First-principles data

Ge9Si (space group I-4) / MACE-MPA-0 (machine-learned potential) / cell volume V 460.0 Å³ / number of atoms in the cell 20
WVSi (space group I4mm) / DFT-PBE / cell volume (Z = 2) 83.97 Å³